Calculated properties

r2SCAN+rVV10 run on TiV2Cl6 (C2/m) finished: unit cell volume = 752.0 Å³, number of atoms in the cell = 36, volume per atom = 20.89 Å³
r2SCAN meta-GGA run on La2YNi2B2N3 (I4/mmm) finished: unit cell volume (20 atoms) = 267.6 Å³